DFT results

At the revPBE level, GaAl6P7 [R3m, No. 160] shows a volume of the unit cell (hexagonal axes, Z = 3) of 892.9 Å³ and a volume per atom of 21.26 Å³.

At the r2SCAN+U level, Ag3CrF7 [Cmmm, No. 65] shows a volume of the unit cell of 307.1 Å³, a number of atoms in the cell of 22 and a volume per atom of 13.96 Å³.

According to r²SCAN, Sc2HfCdC [P4/mmm, No. 123] has a volume of the conventional unit cell of 92.43 Å³ and a number of formula units Z of 1.

According to r²SCAN, Ti8W [I4/mmm, No. 139] has a unit cell volume of 306.6 Å³ and a number of formula units Z of 2.

According to r2SCAN+rVV10, Mg2SnPbPAs3 [P1] has a cell volume (8 atoms) of 219.7 Å³.

At the rev-vdW-DF2 level, InSeH [P1] shows a volume of the conventional unit cell (Z = 2) of 151.1 Å³ and a volume per atom of 25.18 Å³.

At the MS0 level, Al3CoNi [P3m1, No. 156] shows a unit cell volume (5 atoms) of 66.79 Å³ and a volume per atom of 13.36 Å³.

According to r2SCAN+rVV10, M-yttrium orthoniobate has a cell volume of 292.3 Å³, a number of atoms in the cell of 24 and a volume per atom of 12.18 Å³.

According to r2SCAN+rVV10, In2SnBi [P4mm, No. 99] has a volume of the conventional unit cell of 110.7 Å³, a number of formula units Z of 1 and a volume per atom of 27.68 Å³.

According to r²SCAN, YNi2Zn [Pmma, No. 51] has a volume of the conventional unit cell of 127.2 Å³, a number of formula units Z of 2 and a volume per atom of 15.90 Å³.

At the r²SCAN level, BaMgPb [P4/nmm, No. 129] shows a cell volume of 205.0 Å³ and a number of atoms in the cell of 6.

At the rev-vdW-DF2 level, SeS3 [Im-3m] shows a unit cell volume of 150.2 Å³ and a number of atoms in the cell of 8.

At the GGA-PBEsol level, Cd4IrAuIn2 [P-6m2, No. 187] shows a unit cell volume (8 atoms) of 161.9 Å³ and a volume per atom of 20.24 Å³.

At the LDA+SOC level, MgCdSe2 [P3m1, No. 156] shows a cell volume V of 105.5 Å³, a number of formula units Z of 1 and a volume per atom of 26.38 Å³.

According to r²SCAN, MoAg [P21/m] has a cell volume (Z = 2) of 65.86 Å³ and a volume per atom of 16.47 Å³.

According to PET-OMAD-S (machine-learned potential), W3Ru5 [P-6m2, No. 187] has a unit cell volume (8 atoms) of 114.0 Å³ and a volume per atom of 14.24 Å³.

According to GGA-PBEsol, LaCu5 [F-43m, No. 216] has a unit cell volume (Z = 4) of 355.0 Å³.

At the r²SCAN level, MgMn2MoO6 [R3, No. 146] shows a unit cell volume (hexagonal axes, Z = 3) of 325.5 Å³.

At the r²SCAN level, B4AsP3 [I-42m, No. 121] shows a unit cell volume of 194.2 Å³ and a number of formula units Z of 2.

At the HSE12s level, NaSbSe2 [R-3m, No. 166] shows a volume of the conventional unit cell (hexagonal axes) of 308.9 Å³ and a number of formula units Z of 3.

According to PET-OMAD-S (machine-learned potential), CoNi3Si4 [R3] has a cell volume V (hexagonal axes) of 263.1 Å³ and a number of formula units Z of 3.

According to r2SCAN+rVV10, RbAgCeBr6 [P-31c, No. 163] has a cell volume (18 atoms) of 669.8 Å³.

At the r²SCAN level, GeS2 (germanium disulphide) [I-42d, No. 122] shows a unit cell volume of 290.5 Å³ and a number of formula units Z of 4.

At the r2SCAN+D3(BJ)-ATM level, Ag2Sn [Fm-3m] shows a volume of the unit cell of 267.1 Å³ and a number of atoms in the cell of 12.